First-principles data

1. MgCu4ZnGa2 (P4/mmm): r2SCAN density of states at the Fermi level 0.19 per eV per atom
2. ZnPd<sub>2</sub>Ca (R-3m, No. 166): r2SCAN density of states at the Fermi level 0.35 per eV per atom
3. InIrSr<sub>4</sub> (C2/c, No. 15): r2SCAN density of states at the Fermi level 0.41 per eV per atom
4. BaPtGe (Pnma): r2SCAN density of states at the Fermi level 0.22 per eV per atom
5. Hf6PtBi2 (P-62m): r2SCAN density of states at the Fermi level 0.50 per eV per atom
6. GaPd<sub>6</sub>Sb (P4/mmm, No. 123): r2SCAN density of states at the Fermi level 0.26 per eV per atom
7. Rh<sub>2</sub>MnSc (P4/mmm, No. 123): r2SCAN density of states at the Fermi level 0.36 per eV per atom
8. Zn<sub>8</sub>Sc (I4/mmm, No. 139): r2SCAN density of states at the Fermi level 0.31 per eV per atom
9. SrMgGa2 (Pnma): r2SCAN density of states at the Fermi level 0.42 per eV per atom
10. Cr<sub>3</sub>Mn<sub>4</sub>Se<sub>8</sub> (R-3m, No. 166): r2SCAN density of states at the Fermi level 0.32 per eV per atom
11. SnSc<sub>6</sub>Ge<sub>2</sub>S<sub>3</sub> (C2/m, No. 12): r2SCAN density of states at the Fermi level 0.29 per eV per atom
12. CsCl-type LaTl (Pm-3m): r2SCAN density of states at the Fermi level 0.72 per eV per atom
13. Ga<sub>2</sub>Pt<sub>2</sub>ScLa (P-3m1, No. 164): r2SCAN density of states at the Fermi level 0.56 per eV per atom
14. Nb3Se3S (P63/m): r2SCAN density of states at the Fermi level 0.45 per eV per atom
15. Sn<sub>2</sub>Fr<sub>3</sub>Br<sub>9</sub> (P-3m1, No. 164): r²SCAN+rVV10 density of states at the Fermi level 0.025 per eV per atom
16. Al<sub>8</sub>Zn<sub>5</sub>Mo (I-4m2, No. 119): r2SCAN density of states at the Fermi level 0.31 per eV per atom
17. RhNiY<sub>2</sub>B<sub>2</sub>N<sub>2</sub> (P-4m2, No. 115): r2SCAN density of states at the Fermi level 0.32 per eV per atom
18. ZnRh<sub>4</sub>Sr<sub>2</sub>As<sub>3</sub> (P-4m2, No. 115): r2SCAN density of states at the Fermi level 0.53 per eV per atom
19. RuMn<sub>2</sub>Ti<sub>3</sub>Si<sub>3</sub> (Amm2, No. 38): r2SCAN density of states at the Fermi level 0.48 per eV per atom
20. BaCaMg2Sn2 (P-3m1): r2SCAN density of states at the Fermi level 0.13 per eV per atom
21. Sr<sub>2</sub>Ba<sub>7</sub> (P-31m, No. 162): r2SCAN density of states at the Fermi level 1.68 per eV per atom
22. Ba8IrPt2 (C2/m): r2SCAN density of states at the Fermi level 0.66 per eV per atom
23. YNiPdGe2 (I-4m2): r2SCAN density of states at the Fermi level 0.58 per eV per atom
24. FeV<sub>3</sub> (Fm-3m, No. 225): r2SCAN density of states at the Fermi level 0.66 per eV per atom